With r2SCAN meta-GGA, we obtain for Pd8Si2Sb [No. 12] an ε1 at 633 nm of -3.1 and an imaginary relative permittivity (2nk) at 633 nm of 17. Calculations on FeGeO3 clinopyroxene [No. 15] with r²SCAN+U yield a number of electrons in occupied 2p states per O atom of 5.1 and a centre of gravity of the occupied O 2p states with respect to the top of the valence band of -4.78 eV. Calculations on the (001) surface of CaCO3 [P-1] (ending in O over CaC, from the bulk band edges) with r2SCAN meta-GGA yield a surface electron affinity (EA) of 1.40 eV. Calculations on C6H4Cl4GaNSTe [No. 2] with r²SCAN+SOC yield a spin splitting of the valence band of 0.00 meV, a k-linear spin-splitting coefficient of the valence band of 0.00 eV Å, a spin splitting ΔCB of 0.00 meV and a spin-splitting strength α in the conduction band of 0.00 eV Å. Calculations on Al3InN2P2 [No. 8] (in the InAl3N2As2 lattice) with HSEsol (remark: doubtful) yield a calculated direct gap Eg,dir of 0.516 eV. With r2SCAN meta-GGA, we obtain for In5TiMg4 [No. 123] a Ti 3d partial density of states at the Fermi level per eV per Ti atom of 1.12, an In 5s partial density of states at the Fermi level per eV per In atom of 0.080 and an In 5p partial density of states at the Fermi level per eV per In atom of 0.40. Calculations on Fm-3m LuN(100) on P63/m AcBr3(11-20) with r²SCAN+rVV10 with HSE06 band edges yield an Ev(LuN) - Ev(AcBr3) of 4.04 eV and an Ec(LuN) - Ec(AcBr3) of 0.17 eV. With r2SCAN meta-GGA, we obtain for AuAg2GeS4 [No. 121] a B0 of 67 GPa. With r2SCAN meta-GGA, we obtain for Al4EuBaO8 [No. 162] an electron effective mass of 0.42 mₑ. With r2SCAN meta-GGA, we obtain for Na2Si2S5 [No. 63] an electron effective mass along c of 0.61 mₑ, an effective electron mass in the a direction of 2.0 mₑ and a me* along b of 2.1 mₑ. With r2SCAN meta-GGA, we obtain for V2NiB2 [P4/mbm] a CIE L* of 77, a CIE 1976 a* coordinate of 0.00, a CIE b* of 3 and a CIE 1976 a,b chroma of 3. Calculations on the AlTa4GeC2(0001) surface [No. 187] (outermost layer Ge, subsurface Ta) with r2SCAN meta-GGA yield a work function Φ of 5.55 eV. With rSCAN, we obtain for Au7Ge [No. 225] (remark: doubtful) a density of states N(E) averaged over approximately EF ± 0.2 eV of 0.299 states/eV per atom. Calculations on Y2PdSe [R-3m] with r²SCAN+rVV10 yield a shear modulus of elasticity of 30 GPa and an E of 79 GPa. Calculations on SrLi2GeSe4 [No. 121] (1 GPa) with AM05 yield an electron effective mass of 0.37 mₑ. With r²SCAN+D3(BJ), we obtain for CaSrBaB2O6 [No. 8] a lowest q = 0 optical phonon frequency ν_opt (minus sign if imaginary) of 93.16 cm-1, an orientationally averaged electronic relative permittivity εr,∞ of 3.143 and a n_avg (long-wavelength limit, mean over directions) of 1.773. Calculations on Ca2Pt3Rh [R-3m] with DFT (PBEsol) yield an elastic stiffness coefficient c33 of 260.2 GPa, an elastic stiffness coefficient c44 of 64.39 GPa, an intraband plasma frequency ωp (isotropic average) of 4.087 eV, a Drude ħω_p (ab-plane component) of 4.143 eV, an ωp ∥ c of 3.971 eV and a product of resistivity and electron mean free path, averaged over directions of 18.10 10⁻¹⁶ Ω m². With r2SCAN meta-GGA, we obtain for GaFeSc [No. 12] a V/N of 16.6 Å³/atom. Calculations on oxygen incorporated on the bromine sublattice in Ta3SBr7 [No. 8] (on the 4b lattice site at 0.18, 0.25, 0.27) with r²SCAN+rVV10 with HSE06 band edges yield an unpaired-electron count n_unp at a net charge of +1 of 0.00, an unpaired-electron count n_unp at a net charge of 0 of 1 and an unpaired-electron count n_unp at a net charge of -1 of 0.00. With r²SCAN+rVV10, we obtain for Bi3In7 [No. 65] a calculated band gap with SOC of 0.00 eV. With r2SCAN meta-GGA, we obtain for RhAgS2 [No. 194] an effective mass of electrons in the (001) plane of 0.35 mₑ and an electron effective mass along c of 0.28 mₑ. With SevenNet-0 (machine-learned potential), we obtain for Al4CuRh3 [No. 123] a lowest q = 0 optical phonon frequency ν_opt (minus sign if imaginary) of 63.82 cm-1. With HSE06+D3(BJ), we obtain for AlBiO3 [No. 148] (in the BiGaO3 lattice) a calculated E_gap of 4.14 eV. Calculations on LaMg2Sr [No. 123] with WC+SOC (remark: doubtful) yield a ⟨vF⟩ of 2.722 10⁵ m/s. With r2SCAN meta-GGA, we obtain for ZnAuSc [No. 71] a resistivity × MFP, worst axis of 18.0 ×10⁻¹⁶ Ω m². With r2SCAN meta-GGA, we obtain for the nitrogen–lithium complex (N_O–Li_i) in monoclinic HfO2 [No. 14] (remark: N_O–Li_i(+5) may not be converged) a binding energy Eb (> 0 is attractive) for N_O^•••• + Li_i^• → (N_O–Li_i)^••••• of -0.35 eV. With r²SCAN+rVV10 shifted to the HSE06 gap, we obtain for SrCs2I4 [No. 12] a direct absorption edge (α = 1 μm⁻¹) of 4.85 eV, a calculated absorption threshold measured from the band-gap energy of 0.37 eV, a direct absorption edge (α = 10 μm⁻¹) of 5.50 eV, a direct absorption coefficient at 589 nm of 0.00 per μm and an ideal PCE at 0.5 μm absorber thickness (direct transitions only) of 0.0 %. With r2SCAN meta-GGA, we obtain for Cu3CaBa2F14 [No. 15] an E_hull of 0.0 meV atom⁻¹, a cohesive energy of 4.42 eV/atom and a ρ of 4.86 g/cc. With r²SCAN+rVV10, we obtain for YTlFr2Br6 [No. 225] a m*_DOS (electrons) of 2.0 mₑ, a conduction-band effective DOS at room temperature of 7.2e+19 per cm³, a ΔE to next CB of 0.17 eV, a hole effective mass mp* of 0.65 mₑ, a hole density-of-states effective mass of 1.5 mₑ and an effective density of states at the valence band edge at room temperature of 4.7e+19 per cm³. With r2SCAN meta-GGA, we obtain for CuFe3Hf4 [No. 123] a mean imaginary dielectric constant ε₂ due to interband transitions at wavelengths of 800 to 2500 nm of 33. With r2SCAN meta-GGA, we obtain for In5RhLa3 [No. 189] an ε1 at 633 nm of 0.29 and an imaginary relative permittivity (2nk) at 633 nm of 23. With r2SCAN meta-GGA, we obtain for AgCu3 [No. 47] a shear modulus of elasticity of 38.7 GPa, an E of 106 GPa, a negative ratio of transverse to axial strain of 0.37, a ρ of 9.56 g/cc, a bulk modulus of 141 GPa and an AU of 5.2.